DFT results

r²SCAN+rVV10 shifted to the HSE06 gap predicts that C8H6O4 (space group P21/c) has a n_∞ of 1.76, an ε_∞ of 3.10, a real refractive index (589 nm) of 1.81, a long-wavelength Δn of 0.093, a birefringence at 589 nm of 0.089 and an Abbe no. of 18. r²SCAN+U shifted to the HSE06 gap predicts that SrWF5 (space group C2/c) has a n_∞ of 1.50, an ε_∞ of 2.25, a real refractive index (589 nm) of 1.51, a long-wavelength Δn of 0.013, a birefringence at 589 nm of 0.014 and an Abbe no. of 59. r²SCAN+U shifted to the HSE06 gap gives YMo2F11 (space group Ibam) a n_∞ of 1.63, an ε_∞ of 2.66, a real refractive index (589 nm) of 1.65, a long-wavelength Δn of 0.030, a birefringence at 589 nm of 0.035 and an Abbe no. of 35. r²SCAN+U+rVV10 shifted to the HSE06 gap gives MgMnCl4 (space group R-3m) a n_∞ of 1.76, an ε_∞ of 3.10, a real refractive index (589 nm) of 1.79, a long-wavelength Δn of 0.034, a birefringence at 589 nm of 0.037 and an Abbe no. of 46. r²SCAN shifted to the HSE06 gap + SOC predicts that orthorhombic Bi2SiO5 (space group Cmc2_1) has a n_∞ of 2.15, an ε_∞ of 4.63, a real refractive index (589 nm) of 2.22, a long-wavelength Δn of 0.090, a birefringence at 589 nm of 0.101 and an Abbe no. of 23. r²SCAN shifted to the HSE06 gap gives CuMg31O32 (space group Pm-3m) a n_∞ of 1.65, an ε_∞ of 2.71, a real refractive index (589 nm) of 1.66, an Abbe no. of 75, a direct-transition absorption onset at α = 1 × 10⁴ cm⁻¹ of 4.95 eV and a computed offset of the absorption onset above the band gap of 1.60 eV. r²SCAN+rVV10 shifted to the HSE06 gap predicts that LiBa4Pa3S12 (space group Im-3m) has a n_∞ of 2.47, an ε_∞ of 6.12, a real refractive index (589 nm) of 2.73, a direct-transition absorption onset at α = 1 × 10⁴ cm⁻¹ of 2.70 eV, a computed offset of the absorption onset above the band gap of 0.02 eV and a direct-transition absorption onset at α = 10 × 10⁴ cm⁻¹ of 2.76 eV. When Ga2S3 (Cc) is measured, the size of the birefringence is 0.0239 (β, monoclinic, single crystal). When Ga2S3 (γ, F-43m) is measured, the electronic permittivity is 5.8 (298 K, infrared reflectivity). r²SCAN shifted to the HSE06 gap predicts that monoclinic Ga2S3 has a n_∞ of 2.34, an ε_∞ of 5.47, a real refractive index (589 nm) of 2.45, a long-wavelength Δn of 0.039, a birefringence at 589 nm of 0.041 and an Abbe no. of 16.